Simulation summary

r²SCAN+rVV10 predicts that C4H14MnN8O6 (P-1) has an average QTAIM charge of Mn of 1.59 e, an average QTAIM charge of C of 1.26 e, an average QTAIM charge of O of -1.29 e, an average QTAIM charge of N of -0.85 e and an average QTAIM charge of H of 0.56 e.
r²SCAN+rVV10 gives Tl$_2$GeCl$_2$F$_4$ (No. 12) an average QTAIM charge of Tl of 0.84 e, an average QTAIM charge of Ge of 2.57 e, an average QTAIM charge of Cl of -0.61 e and an average QTAIM charge of F of -0.76 e.